First-principles data

compound; space group; functional; remark; result; expt.
VFe₄Co₃; R3̄m, rhombohedral; DFT (r2SCAN); -; "largest local moment 3.01 Bohr magnetons; magnetisation μ0M 1.83 T; absolute value of the spin polarization at EF 63 %"; -
Ti₃Mn₆Al₂Ge₂; R3̄m, rhombohedral; DFT-PBEsol; the magnetic order is undecided; "largest local moment 1.21 Bohr magnetons; magnetisation μ0M 0.29 T; absolute value of the spin polarization at EF 93 %; E(lowest non-FM order) − E(FM) 2 meV per magnetic atom"; -
YbP; Fm3̄m, cubic; DFT (r2SCAN); -; "largest local moment 0.49 Bohr magnetons; magnetisation μ0M 0.00 T; absolute value of the spin polarization at EF 0.00 %; E(lowest non-FM order) − E(FM) -21 meV per magnetic atom"; ordered moment = 0.79 μB (for Yb)
Fe2TiO5; C2/c; hybrid DFT (HSE06); -; "largest local moment 3.88 Bohr magnetons; magnetisation μ0M 0.00 T; E(lowest non-FM order) − E(FM) -146 meV per magnetic atom"; -
Fe2GaO2(BO3); Pbam; r²SCAN+U; the magnetic order is undecided; "largest local moment 3.41 Bohr magnetons; magnetisation μ0M 0.53 T; E(lowest non-FM order) − E(FM) -13 meV per magnetic atom"; -
Fe₂MoO₆; Pbcn, orthorhombic; DFT (r2SCAN); -; "largest local moment 3.60 Bohr magnetons; magnetisation μ0M 0.00 T; E(lowest non-FM order) − E(FM) -337 meV per magnetic atom"; -
HfV₂O₅; P2₁/c, monoclinic; r²SCAN+U; the magnetic order is undecided; "largest local moment 1.46 Bohr magnetons; magnetisation μ0M 0.00 T; E(lowest non-FM order) − E(FM) -12 meV per magnetic atom"; -
Mn₄Fe₃Al; R3̄m, rhombohedral; DFT (r2SCAN); -; "largest local moment 3.45 Bohr magnetons; magnetisation μ0M 1.46 T; absolute value of the spin polarization at EF 12 %; E(lowest non-FM order) − E(FM) -82 meV per magnetic atom"; -
VAl₄C₄; P2₁/m, monoclinic; DFT (r2SCAN); the magnetic order is undecided; "largest local moment 0.98 Bohr magnetons; magnetisation μ0M 0.12 T; absolute value of the spin polarization at EF 72 %"; -
Ti₂Te₃; Pbcn, orthorhombic; r²SCAN+rVV10; -; "largest local moment 0.91 Bohr magnetons; magnetisation μ0M 0.18 T; absolute value of the spin polarization at EF 100 %; E(lowest non-FM order) − E(FM) 19 meV per magnetic atom"; -
Ti₃MnC₄; Pm3̄m, cubic; DFT (r2SCAN); the magnetic order is undecided; "largest local moment 2.68 Bohr magnetons; magnetisation μ0M 0.44 T; absolute value of the spin polarization at EF 13 %; E(lowest non-FM order) − E(FM) 2 meV per magnetic atom"; -
Y₄Al₃Si; Imm2, orthorhombic; DFT (r2SCAN); the magnetic order is undecided; "largest local moment 0.14 Bohr magnetons; magnetisation μ0M 0.00 T; absolute value of the spin polarization at EF 0.00 %; E(lowest non-FM order) − E(FM) -2 meV per magnetic atom"; -